Calculated properties

Within DFT (r2SCAN), AuScO3 [Cmmm, No. 65] is found to have an effective electron mass in the b direction of 2.3 m0, an electron effective mass along [100] of 4.2 m0 and an electron effective mass along c of 5.7 m0.
Li7TaO6 [R3, No. 146] was studied in DFT (r2SCAN), where its effective mass of electrons in the (001) plane equals 2.9 m0 and its electron effective mass along c equals 16 m0.
CaMnTi8(PO4)12 [R-3, No. 148] was studied in r²SCAN+U, where its electron effective mass along c equals 39 m0.
Within r²SCAN+rVV10, Ba6N3H2Cl [P-3m1, No. 164] is found to have an effective mass of electrons in the (001) plane of 0.72 m0 and an electron effective mass along c of 1.0 m0.
C22H10Cl4N2 [P-1, No. 2] was studied in r²SCAN+rVV10, where its m_e* at 13° from a equals 1.6 m0, its electron effective mass m* along a direction tilted 14° from the reciprocal axis b* equals 3.9 m0 and its electron m* at 14° relative to the a–b plane normal equals 12 m0.
Cs6NiSi2S8 [P-1] was studied in r²SCAN+rVV10, where its m_e* (4° from [1−10]) equals 1.1 m0, its electron effective mass along a direction 12° from [001] equals 3.3 m0 and its m_e* (14° from [110]) equals 37 m0.
Within r²SCAN+rVV10, LiLuTeS [P3m1] is found to have an effective mass of electrons in the (001) plane of 0.54 m0 and an electron effective mass along c of 5.5 m0.
In2GaCrBr6 [R-3, No. 148] was studied in r²SCAN+U+rVV10, where its effective mass of electrons in the (001) plane equals 1.2 m0 and its electron effective mass along c equals 18 m0.
Within DFT (r2SCAN), SrCuO2I [Cmcm, No. 63] is found to have an electron effective mass along c of 0.84 m0 and an electron effective mass along [100] of 1.6 m0.
Y2InNpO8 [Cmmm, No. 65] was studied in DFT (r2SCAN), where its effective electron mass in the b direction equals 44 m0.
Within DFT (r2SCAN), RaGa2SiS6 [P1, No. 1] is found to have an electron effective mass m* along a direction tilted 16° from the reciprocal axis b* of 0.29 m0, an electron effective mass along a direction 19° from [001] of 0.79 m0 and a m_e* (19° from a*) of 0.94 m0.
Within r²SCAN+rVV10, CsAgHfSe3 [P2_1/m, No. 11] is found to have an effective electron mass in the b direction of 0.32 m0, a m_e* at 10° from a of 1.7 m0 and an electron m* at 10° relative to the a–b plane normal of 6.7 m0.
Within DFT (r2SCAN), Tl2ZrF6 [P4_2/mnm, No. 136] is found to have an effective mass of electrons in the (001) plane of 1.1 m0 and an electron effective mass along c of 0.73 m0.
Within r²SCAN+U, La3CeO4Cl4 [Pmm2, No. 25] is found to have an electron effective mass along [100] of 1.5 m0, an effective electron mass in the b direction of 1.8 m0 and an electron effective mass along c of 3.5 m0.
CsRbAgSb [Ama2] was studied in r²SCAN+rVV10, where its electron effective mass along [100] equals 0.41 m0, its electron effective mass along c equals 0.62 m0 and its effective electron mass in the b direction equals 1.0 m0.
Within DFT (r2SCAN), Ruddlesden-Popper SrSm2Al2O7 is found to have an effective mass of electrons in the (001) plane of 0.56 m0 and an electron effective mass along c of 0.74 m0.
Within DFT (r2SCAN), HoYCu2O4 [P-3m1] is found to have an effective mass of electrons in the (001) plane of 0.78 m0 and an electron effective mass along c of 0.87 m0.
Na3Cd2Cl7 [Cmc2_1, No. 36] was studied in DFT (r2SCAN), where its electron effective mass along c equals 0.47 m0, its effective electron mass in the b direction equals 0.51 m0 and its electron effective mass along [100] equals 0.55 m0.
Within r²SCAN+rVV10, BaLu2Te4 [Pnma, No. 62] is found to have an effective electron mass in the b direction of 0.20 m0, an electron effective mass along c of 0.56 m0 and an electron effective mass along [100] of 0.97 m0.
Within r²SCAN+rVV10, Ba2BrCl3 [P-4m2] is found to have an effective mass of electrons in the (001) plane of 0.95 m0 and an electron effective mass along c of 0.98 m0.
Within DFT (r2SCAN), Ru(TeO3)2 [P21/c] is found to have a m_e* (20° from a*) of 12 m0, an effective electron mass m*_e (∥ [10−1]) of 17 m0 and an effective electron mass in the b direction of 21 m0.
Within DFT (r2SCAN), BaWO4 [Cmcm] is found to have an electron effective mass along [100] of 0.47 m0, an electron effective mass along c of 1.0 m0 and an effective electron mass in the b direction of 1.0 m0.
indium tantalate [Cmmm, No. 65] was studied in DFT (r2SCAN), where its electron effective mass along c equals 0.51 m0, its electron effective mass along [100] equals 0.95 m0 and its effective electron mass in the b direction equals 1.3 m0.
Within DFT (r2SCAN), Bi(SO4)F [Pnma] is found to have an effective electron mass in the b direction of 0.91 m0, an electron effective mass along c of 1.1 m0 and an electron effective mass along [100] of 3.6 m0.
Within DFT (r2SCAN), Zr2CoIrSb2 [Pm, No. 6] is found to have an electron effective mass along [100] of 1.3 m0 and an effective electron mass in the b direction of 2.0 m0.
CsCo2PdBr8 [R-3, No. 148] was studied in r²SCAN+U+rVV10, where its effective mass of electrons in the (001) plane equals 5.8 m0 and its electron effective mass along c equals 9.2 m0.
Within r²SCAN+rVV10, Pb2NpCl8 [C2/m, No. 12] is found to have an effective electron mass in the b direction of 8.5 m0, a m_e* at 9° from a of 9.1 m0 and an electron m* at 9° relative to the a–b plane normal of 22 m0.
C4H5AgN4S2 [P-1] was studied in r²SCAN+rVV10, where its m_e* at 10° from a equals 1.8 m0, its m_e* (20° from [1−11]) equals 3.2 m0 and its m_e* (23° from [011]) equals 16 m0.
Within r²SCAN+rVV10, Cs3TbEr2S6 [C2/m, No. 12] is found to have an electron effective mass along [100] of 0.43 m0, an effective electron mass in the b direction of 0.43 m0 and an electron effective mass perpendicular to the ab plane of 0.55 m0.
Pb4TiO6 [Cc] was studied in DFT (r2SCAN), where its electron m* at 19° relative to the a–b plane normal equals 0.70 m0, its m_e* at 19° from a equals 1.2 m0 and its effective electron mass in the b direction equals 2.3 m0.
Within r²SCAN+rVV10, Tl2SrTe2 [R-3m, No. 166] is found to have an effective mass of electrons in the (001) plane of 0.31 m0 and an electron effective mass along c of 0.44 m0.
YMn3(BO3)4 [R3, No. 146] was studied in r²SCAN+U, where its effective mass of electrons in the (001) plane equals 1.7 m0 and its electron effective mass along c equals 3.4 m0.